DFT results

Q: What does HISS give for Au2HgGeTeSSe2 in P1 (remark: doubtful: it relaxed to a cell whose proportions differ from the given one's by over 8%)?
A: The unit cell volume (Z = 1) is 216.2 Å³ and the volume per atom is 27.02 Å³.

Task: estimate the r2SCAN result for FeN in Pm-3m.
Answer: unit cell volume (6 atoms) 55.20 Å³ and volume per atom 9.200 Å³

Q: What does r2SCAN give for TiNiPd2 in P4/mmm?
A: The unit cell volume (4 atoms) is 54.72 Å³ and the volume per atom is 13.68 Å³.

Task: estimate the PET-OMAD-S (machine-learned potential) result for LuAg2In in Fm-3m.
Answer: cell volume V 317.5 Å³ and number of formula units Z 4

Task: estimate the r2SCAN result for SrCu4Sb2 in R-3m.
Answer: unit cell volume (hexagonal axes) 407.6 Å³ and number of atoms in the cell 21

Task: estimate the HSE06 result for Al8SbAs7 in F-43m.
Answer: unit cell volume 1515 Å³ and number of atoms in the cell 64

Q: What does MACE-MPA-0 (machine-learned potential) give for Pt3ZnSb2 in Cmcm?
A: The unit-cell volume (Z = 4) is 475.0 Å³.

Q: What does r²SCAN+SOC give for Sc4FeBi in C2/c?
A: The cell volume V is 548.3 Å³ and the number of formula units Z is 4.

Task: estimate the MACE-MPA-0 (machine-learned potential) result for Mg3Au2In4 in C2/m (remark: doubtful: it relaxed to a cell whose proportions differ from the given one's by over 8%).
Answer: unit cell volume 419.5 Å³, number of atoms in the cell 18 and volume per atom 23.30 Å³

Q: What does r2SCAN give for B20 RuGe in P213?
A: The unit cell volume (Z = 4) is 114.3 Å³.

Task: estimate the r²SCANh result for Zn7CrTa16O48 in Cmmm.
Answer: unit cell volume (Z = 2) 1642 Å³

Q: What does r²SCAN+rVV10 give for GeSiSe4 in I-4c2?
A: The unit cell volume is 2595 Å³ and the number of atoms in the cell is 96.

Q: What does r2SCAN give for BiAlO3 in P4mm?
A: The cell volume V (5 atoms) is 59.05 Å³.

Task: estimate the r2SCAN result for Cr2SbO6 in P42/mnm.
Answer: conventional cell volume 185.0 Å³ and number of formula units Z 2

Q: What does PBEsol give for zinc-blende InSb in F-43m?
A: The cell volume V (Z = 4) is 277.1 Å³.

Task: estimate the PBEsol result for ScNbF8 in Amm2.
Answer: cell volume V (20 atoms) 238.4 Å³